hybrid DFT (HSE06) predicts that orthorhombic NiIn2S4 in Imma has an electronic contribution to the dielectric constant of 7.02, a refractive index of 2.65, a n_max − n_min of 0.079, an optical reflectivity at photon energies below Eg of 0.204 and an αel of 23.3 Å³ per formula unit. hybrid DFT (HSE06) gives monoclinic K2SrP2O7 in P2_1/c an electronic contribution to the dielectric constant of 2.36, a refractive index of 1.54, a n_max − n_min of 0.007, an optical reflectivity at photon energies below Eg of 0.045 and an αel of 13.8 Å³ per formula unit. hybrid DFT (HSE06) gives In2GeS4 in C2/m an electronic contribution to the dielectric constant of 9.39, a refractive index of 3.06, a n_max − n_min of 0.332, an optical reflectivity at photon energies below Eg of 0.258 and an αel of 27.5 Å³ per formula unit. r2SCANh gives orthorhombic K3NbO(AsO4)2 in Pnma an electronic contribution to the dielectric constant of 2.81, a frequency of the softest optical mode at the Brillouin-zone center of 13 cm⁻¹ and a max. Gamma-point phonon frequency (incl. LO/TO splitting) of 998 cm⁻¹. hybrid DFT (HSE06) gives tetragonal CdBeTe2 in I-42d an electronic contribution to the dielectric constant of 7.10, a refractive index of 2.66, a n_max − n_min of 0.079, an optical reflectivity at photon energies below Eg of 0.206 and an αel of 17.8 Å³ per formula unit. Experimentally, NbO2 (I41/a) has an electronic permittivity of 7.2 (low-temperature phase (distorted rutile), in the basal plane, 298 K, IR reflectance oscillator fit). revPBE+D3 predicts that α-NbO2 has an electronic contribution to the dielectric constant of 12.6. DFT (r2SCAN) gives orthorhombic Ag3PSe4 in Pmn2_1 an electronic contribution to the dielectric constant of 8.22, an ionic dielectric constant ε_ion of 3.09, a refractive index of 2.87, a n_max − n_min of 0.053, an optical reflectivity at photon energies below Eg of 0.233 and an αel of 32.9 Å³ per formula unit. r2SCAN and HSE06 gives triclinic CuWO4 in P-1 an electronic contribution to the dielectric constant of 3.78, an ionic dielectric constant ε_ion of 4.54, a refractive index of 1.95, a n_max − n_min of 0.169, an optical reflectivity at photon energies below Eg of 0.103 and an αel of 9.79 Å³ per formula unit. DFT (r2SCAN) predicts that rhombohedral SrHf4(AsO4)6 in R-3 has an electronic contribution to the dielectric constant of 2.99, an ionic dielectric constant ε_ion of 7.72, a refractive index of 1.73, a n_max − n_min of 0.004, an optical reflectivity at photon energies below Eg of 0.071 and an αel of 52.5 Å³ per formula unit. r2SCAN+rVV10 and HSE06 predicts that triclinic C18H20CuN4O6 in P-1 has an electronic contribution to the dielectric constant of 2.81, an ionic dielectric constant ε_ion of 0.89, a refractive index of 1.68, a n_max − n_min of 0.366, an optical reflectivity at photon energies below Eg of 0.064 and an αel of 40.8 Å³ per formula unit. hybrid DFT (HSE06) gives triclinic Ba3Ga4O9 in P-1 an electronic contribution to the dielectric constant of 3.08, a refractive index of 1.76, a n_max − n_min of 0.017, an optical reflectivity at photon energies below Eg of 0.075 and an αel of 26.2 Å³ per formula unit. hybrid DFT (HSE06) predicts that La4As2O4S5 in P1 has an electronic contribution to the dielectric constant of 5.41, a refractive index of 2.33, a n_max − n_min of 0.147, an optical reflectivity at photon energies below Eg of 0.159 and an αel of 44.9 Å³ per formula unit.